Computed values

compound & space group & case & method & remark & result & observed \\
\hline
corundum-type In2O3 & R-3c & - & r²SCAN & - & energy above hull (E$_{hull}$) 21 meV per atom; E$_{coh}$ 4.49 eV/atom; crystal density 7.23 g/cm3 & density 7.3115 g/cm³ (α, corundum); In2O3 (Ia-3): cohesive energy 4.46 eV per atom (heats of formation) \\
gamma-Ca2SiO4 & Pnma & Ca vacancy, site 4a at 0 0 0 & r2SCAN with HSE06 band edges & further charges may be stable & unpaired-electron count n$_{unp}$ at a net charge of 0 2; unpaired-electron count n$_{unp}$ at a net charge of -1 1; unpaired-electron count n$_{unp}$ at a net charge of -2 0.00 & - \\